compound; symmetry; theory; remark; result
RhMnTi2; P4/mmm; DFT (PBEsol); -; volume of the unit cell (4 atoms) 53.84 Å³
Al; I41/amd; DFT (LDA); -; "volume of the unit cell 73.93 Å³; number of atoms in the cell 4; volume per atom 18.48 Å³"
K2CaIBr3; Cm; DFT (r2SCAN); -; "volume of the unit cell 492.3 Å³; number of atoms in the cell 14"
RuTi2HfO8; Pm; DFT (r2SCAN); -; volume of the unit cell (12 atoms) 132.3 Å³
NiAu3; I4/mmm; DFT (r2SCAN); -; "volume of the unit cell 126.4 Å³; number of formula units Z 2; volume per atom 15.79 Å³"
ZnMgSSe; P3m1; DFT (LDA); -; volume of the unit cell (4 atoms) 87.24 Å³
Ba2La4SO7; R3m; DFT (r2SCAN); -; volume of the unit cell (hexagonal axes, Z = 3) 909.3 Å³
LaO2; C2/m; DFT (PBEsol); -; "volume of the unit cell 180.8 Å³; number of formula units Z 4"
AlScLu2O6; I4/m; SevenNet-0 (machine-learned potential); -; "volume of the unit cell 221.5 Å³; number of atoms in the cell 20; volume per atom 11.08 Å³"
Al2InScO6; P-3m1; DFT (LDA); -; "volume of the unit cell 103.3 Å³; number of formula units Z 1; volume per atom 10.33 Å³"
MnAgF4; P21/c; DFT (PBE); -; "volume of the unit cell (Z = 2) 176.4 Å³; volume per atom 14.70 Å³"
wurtzite InP; -; DFT (r2SCAN); -; "volume of the unit cell 102.8 Å³; number of formula units Z 2; volume per atom 25.70 Å³"
Al2Au2Ni2TiZr; P3m1; PET-OMat-S (machine-learned potential); -; "volume of the unit cell 129.2 Å³; number of formula units Z 1; volume per atom 16.15 Å³"
InAu6SrSb2; Cmcm; DFT (r2SCAN); -; "volume of the unit cell 944.4 Å³; number of atoms in the cell 40"
GeH4; I-43m; HSE06+D3; doubtful: two programs disagree under rev-vdW-DF2; "volume of the unit cell 157.2 Å³; number of formula units Z 2; volume per atom 15.72 Å³"
CuFe2O4; R3m; r2SCAN+U; -; volume of the unit cell (hexagonal axes, Z = 6) 443.9 Å³
Ba2Ag12Al5; R-3m; DFT (r2SCAN); -; volume of the unit cell (hexagonal axes, 57 atoms) 1135 Å³
AlLuBa2O5; P21/m; DFT (r2SCAN); -; volume of the unit cell (18 atoms) 282.6 Å³
SrSe3; P-421m; DFT (PBEsol); -; "volume of the unit cell 197.8 Å³; number of formula units Z 2"
TiTeSe; P3m1; optB86b-vdW; -; "volume of the unit cell 148.3 Å³; number of atoms in the cell 6; volume per atom 24.71 Å³"
CeClF2; Cmcm; r2SCAN+U; -; "volume of the unit cell (Z = 4) 292.8 Å³; volume per atom 18.30 Å³"
ZnZrMg; P4/nmm; HISS; -; volume of the unit cell (6 atoms) 118.8 Å³
Ga2S3; R-3c; PET-OMAD-S (machine-learned potential); -; "volume of the unit cell (hexagonal axes) 539.8 Å³; number of atoms in the cell 30"
Ni3PdCo2As3; Amm2; HSE12s; -; "volume of the unit cell (Z = 2) 218.7 Å³; volume per atom 12.15 Å³"